Calculations on Hg2RuBr8 (P-1) with r2SCAN+rVV10 yield a highest spin moment in any atom-centred sphere of 1.29 μ_B.
Calculations on Ti8WSn2 (Immm) with r2SCAN yield a highest spin moment in any atom-centred sphere of 0.92 μ_B.
With r2SCAN+rVV10, we obtain for Tl3Bi2PuSe6 (C2/m, No. 12) a highest spin moment in any atom-centred sphere of 4.84 μ_B.
Calculations on Hf3MnFe2 (P4/mmm) with r2SCAN yield a highest spin moment in any atom-centred sphere of 2.90 μ_B.